DFT results

1. tantalum monoxide (P4/nmm, No. 129): r2SCAN unit cell volume (Z = 2) 45.94 Å³
2. L12 ScPd3 (Pm-3m): rVV10 unit cell volume 65.53 Å³, number of atoms in the cell 4, volume per atom 16.38 Å³
3. TiSe2 (I41/amd): LDA unit cell volume (12 atoms) 247.9 Å³
4. Sc$_2$Se$_2$Te (R3m, No. 160): rev-vdW-DF2 conventional cell volume (hexagonal axes, Z = 3) 381.6 Å³
5. Ho2S (Pnma): r2SCAN volume of the conventional unit cell (Z = 4) 303.7 Å³
6. PdSn$_4$ (Ccce, No. 68): PET-OMat-S (machine-learned potential) unit cell volume 498.0 Å³, number of atoms in the cell 20
7. Ni$_2$Se$_3$ (R$\bar{3}$c, No. 167): PET-OMat-S (machine-learned potential) unit cell volume (hexagonal axes) 523.2 Å³, number of atoms in the cell 30, volume per atom 17.44 Å³
8. WP$_4$ (C2/m, No. 12): r2SCAN unit-cell volume (Z = 2) 164.1 Å³, volume per atom 16.41 Å³